First-principles data

When NiPdCoFe [Pmmm, orthorhombic] is calculated with PBEsol (remark: another spin order may be lower), the net magnetic moment is 5.51 μB/formula unit. We ran r2SCAN+rVV10 on PuBeBa₂S₅ [Cmc2₁, orthorhombic] and found that its net magnetic moment is 4.00 μB/formula unit. When CoCr₃ [Pm-3n, cubic] is calculated with PBEsol, the net magnetic moment is 1.34 μB/formula unit. When iridium(III) sulfate [P2₁/c, monoclinic] is calculated with HSE06, the net magnetic moment is 0.00 μB/formula unit.